## RbAsP2O7 [C2, #5]
r²SCAN results
calculated bandgap energy: 5.13 eV

## CrNaF6 [P-1, #2]
HSE results
calculated bandgap energy: 2.81 eV

## PbMn16Ge [C2/m, #12]
AM05 results
calculated bandgap energy: 0.00 eV

## Nb2Sr2O5 [P4/mmm, #123]
r²SCAN results
calculated bandgap energy: 0.00 eV

## Ga2InTe2Se [Cm, #8], (001) biaxial strain, ε = -3%
r2SCAN+rVV10 results
calculated bandgap energy: 1.34 eV

## Sc4Au3AcO12 [Im-3, #204]
HSE results
calculated bandgap energy: 3.35 eV

## Zr2BiKO6 [R3, #146]
GGA-PBEsol results
calculated bandgap energy: 3.36 eV

## PuCuCsSe3 [Cmcm, #63]
HSE results
calculated bandgap energy: 0.98 eV

## Y4AuSe3 [Cmmm]
r²SCAN results
calculated bandgap energy: 0.00 eV

## CoPbRbCl5 [C2/c, #15]
HSE results
calculated bandgap energy: 4.01 eV

## BeK2Cs2As2 [R-3m, #166]
HISS results
calculated bandgap energy: 1.56 eV

## Sc3Au2Al4 [C2/m]
optB86b-vdW results
calculated bandgap energy: 0.00 eV